Simulation summary

r2SCAN gives La2SiO3S2 [I4/m] a magnetic moment of 0.00 μB per formula unit.
r²SCAN+D4 predicts that TiNb2Te6 [C2/m] (remark: the magnetic order is undecided) has a magnetic moment of 1.33 μB per formula unit.
r²SCAN+rVV10 predicts that Ag3Cd2F7 [Cmc2_1] has a magnetic moment of 0.00 μB per formula unit.
r2SCAN predicts that delta-gallia has a magnetic moment of 0.00 μB per formula unit.
r²SCAN+rVV10 predicts that Li2CoBr2Cl2 [Imma] has a magnetic moment of 0.00 μB per formula unit.
r²SCAN+U gives MgCoAlO4 [P4122] a magnetic moment of 0.00 μB per formula unit.
r²SCAN+rVV10 predicts that Y2Ir2Sn [C2/c] has a magnetic moment of 0.00 μB per formula unit.
r²SCAN+rVV10 predicts that La3Fe6Si2Ge [C2/m] (remark: another spin order may be lower) has a magnetic moment of 10.86 μB per formula unit.
HSE06 predicts that CuSbS [Pnma] has a magnetic moment of 0.00 μB per formula unit.
LDA gives TiVO4 [Pmc2_1] (remark: other calculations of this phase find no net moment) a magnetic moment of 1.01 μB per formula unit.
r2SCAN predicts that TiCo2Cu [P3m1] (remark: another spin order may be lower) has a magnetic moment of 3.46 μB per formula unit.
HSE06 gives PtCoNi2Al4 [Amm2] (remark: another spin order may be lower) a magnetic moment of 1.71 μB per formula unit.